{"compound": "MgLiAs", "space_group": "F-43m, #216", "method": "GGA-PBEsol", "coefficient of linear expansion at 300 K averaged over the three principal axes [10⁻⁶/K]": 15.31, "Gruneisen gamma at 300 K": 1.182, "constant-pressure heat capacity at 300 K [J/(mol K)]": 68.04, "298.15 K entropy [J/(mol K)]": 79.29}
{"compound": "layered FeLiO2", "space_group": "R-3m, #166", "method": "a learned potential, quasi-harmonic to first order, at constant pressure, on a structure that the potential relaxed and DFT didn't", "heat capacity at constant pressure at 300 K by a learned potential [J/(mol K)]": 79.6, "observed": "FeLiO2 (phase not stated): heat capacity = 82.8 J/(mol K) (298 K)"}
{"compound": "ordered Ge0.25Si0.75", "space_group": "R3m, #160", "method": "GGA-PBEsol", "lowest Γ-point phonon frequency excluding acoustic modes (imaginary reported as negative) [cm-1]": 90.44, "coefficient of linear expansion at 300 K averaged over the three principal axes [10⁻⁶/K]": 3.586, "linear thermal expansion coefficient perpendicular to the c axis at 300 K [10⁻⁶/K]": 3.465, "linear thermal expansion coefficient parallel to the c axis at 300 K [10⁻⁶/K]": 3.830, "Gruneisen gamma at 300 K": 0.563, "constant-pressure heat capacity at 300 K [J/(mol K)]": 20.83}
{"compound": "ordered In0.5Sc0.5N", "space_group": "P3m1, #156", "method": "PET-OMAD-S (machine-learned potential)", "lowest Γ-point phonon frequency excluding acoustic modes (imaginary reported as negative) [cm-1]": 115.3, "coefficient of linear expansion at 300 K averaged over the three principal axes [10⁻⁶/K]": 2.878, "Gruneisen gamma at 300 K": 0.555, "constant-pressure heat capacity at 300 K [J/(mol K)]": 38.40, "298.15 K entropy [J/(mol K)]": 40.46}
{"compound": "W3BTe3", "space_group": "P6_3/m, #176", "system": "element: Te", "method": "a learned potential, harmonic, at constant volume, on a structure that the potential relaxed and DFT didn't", "harmonic phonon heat capacity at 298 K calculated with a machine-learned potential [J/(mol K)]": 159.6}
{"compound": "U2YbON2", "space_group": "I4/mmm, #139", "method": "PBEsol, quasi-harmonic to first order, at constant pressure, with the electrons' part, if any", "molar heat capacity C_p at 300 K using the PBEsol functional [J/(mol K)]": 136.8}
{"compound": "AlGa3P4", "space_group": "P-43m", "method": "PET-OMAD-S (machine-learned potential)", "coefficient of linear expansion at 300 K averaged over the three principal axes [10⁻⁶/K]": 4.321, "Gruneisen gamma at 300 K": 0.580, "constant-pressure heat capacity at 300 K [J/(mol K)]": 173.52, "298.15 K entropy [J/(mol K)]": 205.44}
{"compound": "NbLi4Se2Cl3", "space_group": "R3m, #160", "method": "r2SCAN+rVV10, harmonic", "upper bound over lower bound of the lowest forbidden phonon frequency range (DFT-r2SCAN, 1 if there is none)": 1, "phonon zero-point energy computed with the r2SCAN functional [meV per atom]": 38.5, "harmonic vibrational entropy at 298 K from r2SCAN [J/(mol K)]": 279}
{"compound": "AlB2-type YB2", "space_group": "P6/mmm", "system": "at 8 GPa", "method": "PET-OMAD-S (machine-learned potential)", "298.15 K entropy [J/(mol K)]": 43.26}
{"compound": "ordered Al0.75In0.25P", "space_group": "P-43m, #215", "method": "GGA-PBEsol", "coefficient of linear expansion at 300 K averaged over the three principal axes [10⁻⁶/K]": 3.324, "Gruneisen gamma at 300 K": 0.500, "constant-pressure heat capacity at 300 K [J/(mol K)]": 42.38, "298.15 K entropy [J/(mol K)]": 47.78}
{"compound": "TiNaH4", "space_group": "P-6, #174", "method": "PET-OMat, harmonic (on a structure that the potential relaxed and DFT didn't)", "MLIP ratio of the top to the bottom of the first phonon gap (1 if gapless)": 2.11, "E_ZP (ML potential) [meV per atom]": 135.0, "MLIP vibrational entropy S_vib at 298 K [J/(mol K)]": 63.0, "harmonic phonon heat capacity at 298 K calculated with a machine-learned potential [J/(mol K)]": 67.2}
{"compound": "hexagonal FeInO3", "space_group": "P63/mmc", "method": "harmonic phonons (r2SCAN+U, with PBE+U's Born charges)", "phonon entropy at 298 K calculated with r²SCAN+U [J/(mol K)]": 95.0, "lowest phonon frequency at cell-doubling wave vectors (r2SCAN+U, negative if imaginary) [cm-1]": 49, "r2SCAN+U top-to-bottom frequency ratio of the first phonon gap (1 if gapless)": 1, "highest zone-centre mode frequency from r²SCAN+U, neglecting LO–TO splitting [cm-1]": 654, "r2SCAN+U most negative phonon frequency (0 if no imaginary modes) [cm-1]": 0, "lowest optical phonon frequency at Γ from r2SCAN+U (negative if imaginary) [cm-1]": 79}
{"compound": "WZr2Ge2", "space_group": "P4/mbm, #127", "system": "element: Ge", "method": "a learned potential, harmonic, on a structure that the potential relaxed and DFT didn't", "MLIP ratio of the top to the bottom of the first phonon gap (1 if gapless)": 1, "E_ZP (ML potential) [meV per atom]": 34.2, "MLIP vibrational entropy S_vib at 298 K [J/(mol K)]": 153.5, "Ge phonon band center (MLIP) [cm-1]": 214, "single-axis rms vibrational amplitude of germanium at 298 K with a machine learning interatomic potential [Å]": 0.060}
{"compound": "ordered Mo0.25W0.75", "space_group": "Fm-3m, #225", "method": "PET-OMAD-S (machine-learned potential)", "coefficient of linear expansion at 300 K averaged over the three principal axes [10⁻⁶/K]": 5.215, "Gruneisen gamma at 300 K": 1.786, "constant-pressure heat capacity at 300 K [J/(mol K)]": 23.82, "298.15 K entropy [J/(mol K)]": 32.54}
{"compound": "TiSrBaO4", "space_group": "I4mm, #107", "method": "a learned potential, harmonic, on a structure that the potential relaxed and DFT didn't", "MLIP ratio of the top to the bottom of the first phonon gap (1 if gapless)": 1.12, "E_ZP (ML potential) [meV per atom]": 54.5, "MLIP vibrational entropy S_vib at 298 K [J/(mol K)]": 164.5, "observed": "TiSrBaO4 (phase not stated): standard entropy = 45.8 cal/(mol K) (298.16 K, equimolar solid solution of Ba2TiO4 and Sr2TiO4, low-temperature calorimetry)"}
{"compound": "PaRhPb", "space_group": "F-43m", "method": "PET-MAD, quasi-harmonic to first order, at constant pressure, on a structure that the potential relaxed and DFT didn't", "heat capacity at constant pressure at 300 K by a learned potential [J/(mol K)]": 75.0}